- Cu3O2(AsO4) (Cmc2_1, no. 36): r²SCAN and HSE06 (remark: signs depend on the cell's orientation) piezoelectric strain coefficient (d15) -0.3 pC/N, piezoelectric strain coefficient (d24) 0.7 pC/N, piezoelectric strain coefficient (d31) 2.7 pC/N, piezoelectric strain coefficient (d32) -0.3 pC/N, piezoelectric strain coefficient (d33) 2.7 pC/N
- C24H32FeN8O4 (P-1, no. 2): r²SCAN+rVV10 field gradient Vzz (Fe) 18.8 ×10²¹ V/m², field gradient's asymmetry (Fe) 0.13
- Mg2HgZnS4 (I-42m, no. 121): r²SCAN+rVV10 lattice thermal conductivity in its best direction at 300 K by the Boltzmann equation in r2SCAN 4.03 W/(m K), share of the lattice thermal conductivity in r2SCAN with dispersion forces at 300 K that is left in grains of 50 nm 54.7 %
- Ni2CoV3(PO4)6 (P1, no. 1): r²SCAN+U energy above hull 37 meV/atom, density 3.53 g/cm³
- Ga0.625Mo0.375P (F-43m, no. 216), random solid solution: r2SCAN (remark: The cell didn't keep the structure that is given, since its atoms lie 0.36 Å (rms) from their sites, so its values are those of a distorted form) formation energy -0.2 eV per atom
- AlSiCN (P3m1), -2.4% biaxial strain in the (0001) plane: r2SCAN lowest optical phonon at the zone centre (negative if imaginary) 253.5 cm⁻¹, mean electronic relative permittivity 5.308, long-wavelength refractive index (mean over directions) 2.304, birefringence (extraordinary less ordinary index) 0.022
- ordered Mg0.5Zn0.5S (P-4m2, no. 115), hole trapped by its own lattice distortion: r2SCAN (remark: no self-trapped carrier was found) trapping energy 0.00 eV
- CsGdHgS3 (Cmcm): r²SCAN+rVV10 distance to the next valence band of its spin 0.01 eV
- gamma-TiCu, -1.2% biaxial strain in the (100) plane: PBEsol theoretical band gap 0.0 eV
- C9H11NO3 (P1, no. 1), at 2 GPa: rVV10 lowest optical phonon at the zone centre (negative if imaginary) 91.12 cm⁻¹
- Sr3GaP3 (Cmce, no. 64), conduction electrons: r²SCAN with spin–orbit coupling (remark: The undoped crystal's own electrons and holes change the coefficient by 10 μV/K or more up to 10¹⁸ per cm³ at 900 K, and the second set's often at heavier doping and lower temperature too. Those values hang on the gap, and on giving electrons and holes the same relaxation time. r2SCAN usually makes a gap too narrow. HSE06 gives these bands a gap of 1.37 eV) Seebeck coefficient at 300 K (doping 1e+18 per cm³) -415 μV/K, Seebeck coefficient at 300 K (doping 1e+19 per cm³) -224 μV/K, Seebeck coefficient at 300 K (doping 1e+20 per cm³) -77 μV/K, Seebeck coefficient at 300 K (doping 1e+21 per cm³) -34 μV/K
- SrTeSe2 (Pm, no. 6), Sr vacancy, site 1a at 0 0 0, in the growth that favours it most: r²SCAN+rVV10 with HSE06 band edges (remark: further charges may be stable) formation energy with Fermi level at valence band top (charge -2) 1.54 eV, formation energy with Fermi level at valence band top (charge -3) 2.91 eV, formation energy with Fermi level at valence band top (charge -4) 4.31 eV
- Zn2SnSiAs4 (I-42m, no. 121), (101) face, terminated by a half-occupied layer of Sn, with As beneath: r2SCAN surface energy 0.8 J/m²
- HfRhPdZn (F-43m, no. 216): r2SCAN unscreened plasma energy of free electrons 5.43 eV, lowest plasmon 14.11 eV, plasmonic quality −ε1/ε2 at 633 nm 0.20, sunlight absorbed by an opaque piece 43 %, daylight through a 10 nm film 44 %, mean interband ε2 from 800 to 2500 nm 25
- Sc3Cu2 (I4/mmm, no. 139), at 4 GPa: PBEsol lowest optical phonon at the zone centre (negative if imaginary) 126.5 cm⁻¹
- Ag3SO4F (P-43m, no. 215), -2.4% biaxial strain in the (001) plane: r2SCAN hole mass (harmonic mean over directions) 1.380 m_e, energy relative to the unstrained cell 2.105 meV/atom, mean in-plane stress, positive in tension -1.022 GPa
- MgAl2Se4 (Ama2, no. 40): r2SCAN volume 26 Å³ per atom
- Ba4AgTlI2 (P2/m): r²SCAN+rVV10 states at the Fermi level 0.54 per eV per atom
- Sn2Pt2SSe7 (Cm, no. 8): HSE03 theoretical band gap 0.9 eV
- BaPd4In2Sn (R-3m): r2SCAN width of hyperbolic range 0.00 eV, mean interband ε2 from 800 to 2500 nm 24
- CaMgO4 (P-1, no. 2), P-1 order with 58% unlike pairs: HSE06 energy relative to the P21/c order 12.99 meV/atom
- LaPdSi3 (P2/m, no. 10): r2SCAN mean Bader basin volume (La) 21.0 Å³, mean Bader basin volume (Pd) 20.3 Å³, mean Bader basin volume (Si) 18.5 Å³
- aurostibite (gold diantimonide), 121Sb Mössbauer spectroscopy: r2SCAN isomer shift against InSb (Sb) -2.18 mm/s, quadrupole coupling (Sb) 1.15 mm/s, field gradient Vzz (Sb) -2.62 ×10²¹ V/m², field gradient's asymmetry (Sb) 0.00
- InGa3P3Sb (P3m1, no. 156): LDA lowest optical phonon at the zone centre (negative if imaginary) 42.94 cm⁻¹